SnO2 [P42/mnm], Sb migration by the interstitial mechanism, rutile, charge +5 by r2SCAN (remark: In r2SCAN a form with the displaced host atom further from the guest, or the host further rearranged, lies up to 0.4 eV below the lowest compact form) -> barrier to migration in the [0 0 1] direction 1.76 eV, upper limit of the migration energy for three-dimensional diffusion 1.91 eV
Sc2RuGa [P4/mmm, #123] by r2SCAN -> intensity reflection coefficient at 450 nm 46 %, intensity reflection coefficient at 550 nm 50 %, intensity reflection coefficient at 633 nm 49 %, intensity reflection coefficient at 650 nm 50 %